Calculated properties

r²SCAN+rVV10 run on monoclinic TaNb2Se4S2 in Cm finished: N(EF) including spin-orbit coupling = 0.44 per eV per atom
DFT-r2SCAN run on orthorhombic intermetallic SrIrGa2 in Cmcm finished: N(EF) including spin-orbit coupling = 0.46 per eV per atom
r²SCAN+rVV10 run on rhombohedral RbPu3I8 (rubidium plutonium iodide) in R-3m finished: N(EF) including spin-orbit coupling = 0.98 per eV per atom
DFT-r2SCAN run on rhombohedral intermetallic Mn2Pd4GaSn in R-3m finished: N(EF) including spin-orbit coupling = 0.35 per eV per atom
DFT-r2SCAN run on Zr6ZnBi in Pm-3 finished: N(EF) including spin-orbit coupling = 0.94 per eV per atom
DFT-r2SCAN run on rhombohedral Hf4N3 (hafnium nitride) in R3m finished: N(EF) including spin-orbit coupling = 0.38 per eV per atom, E_coh with spin-orbit coupling = 7.14 eV per atom
DFT-r2SCAN run on orthorhombic Mg2CoIrGe2 (magnesium cobalt iridium germanide) in Ibam finished: N(EF) including spin-orbit coupling = 0.44 per eV per atom
DFT-r2SCAN run on trigonal intermetallic PdPt7Cu4 in P-3m1 finished: N(EF) including spin-orbit coupling = 0.90 per eV per atom
DFT-r2SCAN run on orthorhombic TaNbP2 (tantalum niobium phosphide) in Imm2 finished: N(EF) including spin-orbit coupling = 0.04 per eV per atom, E_coh with spin-orbit coupling = 6.23 eV per atom
DFT-r2SCAN run on orthorhombic intermetallic Sc2IrAgGa4 in Amm2 finished: N(EF) including spin-orbit coupling = 0.39 per eV per atom
DFT-r2SCAN run on MoRh4Pt4 in I4/mmm finished: N(EF) including spin-orbit coupling = 0.97 per eV per atom
DFT-r2SCAN run on MgZrNiIr in F-43m finished: N(EF) including spin-orbit coupling = 0.62 per eV per atom, E_coh with spin-orbit coupling = 5.14 eV per atom
r²SCAN+rVV10 run on orthorhombic Y4BiSe3 (yttrium bismuth selenide) in Cmmm finished: N(EF) including spin-orbit coupling = 0.41 per eV per atom
DFT-r2SCAN run on tetragonal intermetallic Hf2Pd3Ag in P4mm finished: N(EF) including spin-orbit coupling = 0.30 per eV per atom
DFT-r2SCAN run on orthorhombic intermetallic V2Pd5Pt in Pbam finished: N(EF) including spin-orbit coupling = 0.72 per eV per atom
DFT-r2SCAN run on Ba3Ru2IrO9 in R-3m finished: N(EF) including spin-orbit coupling = 0.20 per eV per atom
r²SCAN+rVV10 run on orthorhombic Ca4InSnP2 (calcium indium tin phosphide) in Amm2 finished: N(EF) including spin-orbit coupling = 0.27 per eV per atom
DFT-r2SCAN run on SrAuGa3 in Cmcm finished: N(EF) including spin-orbit coupling = 0.33 per eV per atom
DFT-r2SCAN run on orthorhombic intermetallic Sr2Au2Sn in Immm finished: N(EF) including spin-orbit coupling = 0.26 per eV per atom
DFT-r2SCAN run on cubic intermetallic CoIrZnGa in F-43m finished: N(EF) including spin-orbit coupling = 0.23 per eV per atom
DFT-r2SCAN run on LaPdAuSn2 in P21/m finished: N(EF) including spin-orbit coupling = 0.43 per eV per atom
DFT-r2SCAN run on tetragonal intermetallic La2Pd4AuGa3 in P-4m2 finished: N(EF) including spin-orbit coupling = 0.59 per eV per atom
DFT-r2SCAN run on orthorhombic intermetallic Ta3NbW4 in Pmmm finished: N(EF) including spin-orbit coupling = 0.78 per eV per atom, E_coh with spin-orbit coupling = 7.49 eV per atom
DFT-r2SCAN run on orthorhombic intermetallic CoPt2Zn in Cmmm finished: N(EF) including spin-orbit coupling = 0.42 per eV per atom, E_coh with spin-orbit coupling = 4.44 eV per atom